* K2PbHfTe4 [P2/m]: r2SCAN+rVV10 formation energy -1.00 eV/atom
* hexagonal magnesium nickel arsenide MgNi6As4 [P-6m2]: r²SCAN formation energy -0.31 eV/atom
* orthorhombic Rb2K2Sr3CaSb4 [Fmm2]: r2SCAN+D3(BJ) formation energy -0.96 eV/atom
* monoclinic CsTi2SbO6 [P21/m]: r²SCAN formation energy -2.66 eV/atom
* cubic hafnium palladium selenide Hf4Pd3Se [Im-3m]: GGA-PBEsol formation energy -0.61 eV/atom
* cubic intermetallic LiScMgPt [F-43m]: r²SCAN formation energy -0.72 eV/atom
* monoclinic calcium neptunium vanadium oxide Ca2NpVO6 [P21/c]: r2SCAN+U formation energy -3.14 eV/atom
* monoclinic VOF3 [P21/c]: r2SCAN+rVV10 formation energy -2.88 eV/atom
* trigonal calcium yttrium telluride Ca2YTe3 [P-3m1]: LDA (remark: doubtful: it includes the strain energy of another functional's geometry) formation energy -1.58 eV/atom
* BaAl4Se7 [Pc]: revPBE+D3 formation energy -1.06 eV/atom
* orthorhombic PbCO3 [Pmmn]: r2SCAN+rVV10 formation energy -1.49 eV/atom; vs experiment: PbCO3 (cerussite, Pnma): formation enthalpy -700 kJ/mol (298 K)
* monoclinic Rb2Mo(O2)4 [P21/c]: r2SCANh formation energy -1.14 eV/atom
* β-YF3: vdW-DF-cx formation energy -4.24 eV/atom; vs experiment: formation enthalpy -1718 kJ/mol (orthorhombic)
* cubic intermetallic Sr2Ca6Ir [Fm-3m]: r²SCAN formation energy -0.14 eV/atom
* trigonal Hf2PtSSe5 [P3m1]: HSE (remark: doubtful: it includes the strain energy of another functional's geometry) formation energy -1.22 eV/atom
* orthorhombic zirconium chromium silicide ZrCrSi2 [Immm]: r²SCAN formation energy -0.57 eV/atom
* orthorhombic tantalum niobium phosphide TaNbP2 [Pmm2]: r2SCAN+SOC formation energy -1.07 eV/atom
* Na2Tl3PuO6 [C2/m]: r²SCAN formation energy -1.69 eV/atom
* monoclinic potassium silver beryllium bromide KAgBeBr4 [P21/m]: r2SCAN+rVV10 formation energy -1.18 eV/atom
* Li2CdGeO4 [Pmn21]: r²SCAN formation energy -1.93 eV/atom
* hexagonal Cs3Te2S [P-62m]: r2SCAN+rVV10 formation energy -1.08 eV/atom
* ScCoAl [Pnma]: r²SCAN formation energy -0.42 eV/atom
* tetragonal lanthanum yttrium phosphide La2YP2 [P4/mbm]: r2SCAN+rVV10 formation energy -1.44 eV/atom
* monoclinic C3H9ClPb [P21/m]: r2SCAN+rVV10+SOC formation energy -0.17 eV/atom